Computed values

crystal, space group, theory, result
LiHg2N2O6, C2/m, DFT-r2SCAN, conventional cell volume (22 atoms) 307.3 Å³; volume per atom 13.97 Å³
TbNa2RbCl6, R3, DFT-PBEsol, "unit cell volume (hexagonal axes, 30 atoms) 844.8 Å³; volume per atom 28.16 Å³"